## Bi1 Eu2 Rb2 Sb1 in P4mm, #99
r2SCAN+rVV10 shifted to the HSE06 gap results
theoretical onset above band gap: 0.11 eV
onset of direct absorption at 10 per μm: 1.74 eV
direct absorption at 589 nm: 8.9 per μm
efficiency of an ideal solar cell 0.5 μm thick by direct absorption: 28.4 %

## Ga16 In7 N24 Sb1 in Pm, #6
hybrid DFT (HSE06) results
theoretical band gap with spin-orbit coupling: 0.83 eV
density: 6.48 g/cm³
energy above competing phases: 110 meV/atom